Simulation summary

r2SCAN meta-GGA predicts that the (10-12) surface of MnFeAl (P63/mmc) has a surface energy γ of 1.85 J/m2.
r2SCAN+rVV10 predicts that Ru₂SeS₃(112̄0) (R3̄) (remark: may be polar) has a surface energy γ of 1.77 J/m2.
r2SCAN meta-GGA gives TaCuS₃(103) (Pnma) a surface energy γ of 0.27 J/m2.
HSE06 hybrid DFT predicts that NiCs₂H₄(100) (I4/mmm) (15.2 Å film) has a surface energy γ of 0.19 J/m2.
r2SCAN meta-GGA predicts that AlGa₂Hf₂(101) (Fdd2) has a surface energy γ of 1.91 J/m2.
PET-OMAD-S (machine-learned potential) gives SnLaSe(100) (I4/mmm) (4.2 Å film) a surface energy γ of 0.67 J/m2.
DFT (PBEsol) gives the (010) surface of Ta8MoGa2Sn (Cccm) a surface energy γ of 2.13 J/m2.
DFT-LDA predicts that the (11-20) surface of InSn (P-6m2) (4.9 Å film) (remark: doubtful: it includes the strain energy of another functional's geometry) has a surface energy γ of 0.56 J/m2.